Calculated properties

| crystal | symmetry | case | method | remark | result |
|---|---|---|---|---|---|
| Ti2VO4 | No. 43 | - | HSE06 | - | max. abs. magnetic moment per V atom (within atomic spheres) 2.02 Bohr magnetons; max. abs. magnetic moment per Ti atom (within atomic spheres) 0.60 Bohr magnetons |
| SrPdSn2Ge | No. 107 | - | r2SCAN | - | principal EFG component V_zz at the Sr site 1.91 ×10²¹ V/m²; EFG asymmetry parameter η at the Sr site 0.00; Sr quadrupolar coupling constant C_Q (absolute value) 14.1 MHz; position of the highest-frequency peak in the strontium NQR spectrum 2.35 MHz; principal EFG component V_zz at the Pd site -3.24 ×10²¹ V/m²; EFG asymmetry parameter η at the Pd site 0.00 |
| La6Ag5Al | No. 65 | - | r2SCAN | - | E_f -0.28 eV/atom |
| Zr6In2S | No. 225 | - | r2SCAN | - | E_f -0.59 eV/atom |
| Na2SmAcTe4 | No. 10 | - | HSE06 | 4f levels left out | calculated min. direct gap 2.04 eV; calculated band gap in the presence of spin-orbit coupling 1.74 eV; calculated smallest direct gap including spin–orbit coupling (SOC) 1.76 eV |
| CaMgBiI | No. 166 | - | HSE06+D3 | - | cell volume per atom 34.7 Å³/atom |
| rhombohedral Bi2Se3 | R-3m | holes | r²SCAN + spin-orbit coupling | The undoped crystal's own electrons and holes change the coefficient by 10 μV/K or more up to 10¹⁸ per cm³ at 300 K, up to 10¹⁹ at 600 K and up to 10²⁰ at 900 K, and the second set's often at heavier doping and lower temperature too. Those values, of which some even have their sign reversed, hang on the gap, and on giving electrons and holes the same relaxation time. r2SCAN usually makes a gap too narrow. HSE06 gives these bands a gap of 0.09 eV | thermopower at 600 K for a doping level of 1e+19 cm⁻³ 161 uV/K; thermopower at 600 K for a doping level of 1e+20 cm⁻³ 232 uV/K; thermopower at 600 K for a doping level of 1e+21 cm⁻³ 98 uV/K |
| MgZnO2 | P3m1 | interstitial O, in the growth that favours it most | r²SCAN with HSE06 band edges | further charges may be stable | ΔH_f (E_F = E_VBM + E_g/2) 2.79 eV |
| V3Co2Pt3 | No. 47 | - | r2SCAN | - | vanadium 3d density of states at the Fermi energy per eV per vanadium atom 1.05; cobalt 3d density of states at the Fermi energy per eV per cobalt atom 0.56; platinum 5d density of states at the Fermi energy per eV per platinum atom 0.29 |
| Ti3MoGe2 | No. 10 | - | LAK | - | density of states within about 0.4 eV of the Fermi energy 0.658 states/eV per atom |
| Eu3Ir2H12 | No. 164 | - | r²SCAN shifted to the HSE06 gap | - | calculated absorption onset relative to the band gap 0.01 eV; lowest photon energy with direct absorption coefficient α_dir ≥ 10 μm⁻¹ 1.96 eV; α_direct at λ = 589 nm 24 per μm; theoretical maximum power conversion efficiency of a 0.5 μm thick solar cell from direct absorption 24.8 % |
| ScMg3Pt3 | No. 65 | - | r2SCAN | - | intraband plasma frequency 4.45 eV; rms band velocity at the Fermi level 6.35 ×10⁵ m/s; ρ_0λ product 16.9 ×10⁻¹⁶ Ω m²; lowest Drude plasma frequency 3.31 eV; maximum Drude plasma frequency 5.19 eV; resistivity scaling figure of merit ρλ for the best axis 13.0 ×10⁻¹⁶ Ω m² |